Within HISS, AlCrRh4Ga2 in P4/mmm is found to have a volume of the unit cell of 107.0 Å³, a number of atoms in the cell of 8 and a volume per atom of 13.37 Å³. Within LDA, CdZn6O7 in Imm2 is found to have a volume of the unit cell (Z = 2) of 330.3 Å³ and a volume per atom of 11.80 Å³. ordered CdSe0.25Te0.75 in Pmm2 was studied in r2SCAN, where its volume of the unit cell (8 atoms) equals 268.6 Å³. In5Ga2N7 in R3m was studied in PET-OMAD-S (machine-learned potential), where its volume of the unit cell (hexagonal axes) equals 602.1 Å³ and its number of atoms in the cell equals 42. Within r2SCAN, YSc2In2N5 in R3m is found to have a volume of the unit cell (hexagonal axes, 30 atoms) of 375.3 Å³. Within AM05, Cd2AsI in P3m1 is found to have a volume of the unit cell of 135.3 Å³ and a number of formula units Z of 1. Within r2SCAN+rVV10, Bi2In3S7 in Cmc21 is found to have a volume of the unit cell of 1177 Å³ and a number of formula units Z of 4. Within r2SCAN, RuP in Pnma is found to have a volume of the unit cell of 107.8 Å³ and a number of formula units Z of 4. ZrCoIrAl in F-43m was studied in r2SCAN, where its volume of the unit cell equals 241.9 Å³ and its number of formula units Z equals 4. Within r2SCAN, pyrochlore Lu2Hf2O7 in Fd-3m is found to have a volume of the unit cell (Z = 8) of 1113 Å³ and a volume per atom of 12.65 Å³. half-Heusler TiNiSb was studied in r2SCAN, where its volume of the unit cell equals 206.5 Å³ and its number of atoms in the cell equals 12. Within PBEsol, rock-salt strontium monoxide in Fm-3m is found to have a volume of the unit cell of 134.0 Å³, a number of atoms in the cell of 8 and a volume per atom of 16.76 Å³. Within PET-OMat-S (machine-learned potential), A15 elemental iron is found to have a volume of the unit cell (8 atoms) of 92.58 Å³. Within r2SCAN, La3LuO in Pm-3m is found to have a volume of the unit cell of 138.2 Å³ and a number of atoms in the cell of 5. Within AM05, HfO2 in P42/nmc is found to have a volume of the unit cell of 65.64 Å³ and a number of formula units Z of 2. SrCa3Li2 in P4mm was studied in HSE06, where its volume of the unit cell (6 atoms) equals 230.9 Å³. Within MACE-MPA-0+D3(BJ) (machine-learned potential), ScSbSe2Te in R3m is found to have a volume of the unit cell (hexagonal axes, 15 atoms) of 394.6 Å³ and a volume per atom of 26.31 Å³. MgSc7In23TcS48 in R3 was studied in r2SCAN, where its volume of the unit cell (hexagonal axes) equals 5256 Å³ and its number of atoms in the cell equals 240. Within PET-OMAD-S (machine-learned potential), Zn6Se5Te in R3 is found to have a volume of the unit cell (hexagonal axes) of 837.7 Å³, a number of formula units Z of 3 and a volume per atom of 23.27 Å³. WC-type NbN in P-6m2 was studied in LDA, where its volume of the unit cell equals 21.39 Å³, its number of atoms in the cell equals 2 and its volume per atom equals 10.69 Å³. Within PET-OMat-S+D3(BJ) (machine-learned potential), ordered In0.3Ga0.1Al0.6As0.6Sb0.4 in C2 is found to have a volume of the unit cell of 1078 Å³, a number of atoms in the cell of 40 and a volume per atom of 26.95 Å³. MnBiO4 in Cmmm was studied in PET-OMat-S (machine-learned potential), where its volume of the unit cell (12 atoms) equals 151.1 Å³. MnP-type PdSi in Pnma was studied in LDA, where its volume of the unit cell equals 113.9 Å³ and its number of formula units Z equals 4. Zr2Co2Au in P4/mbm was studied in r2SCAN, where its volume of the unit cell equals 159.6 Å³ and its number of atoms in the cell equals 10.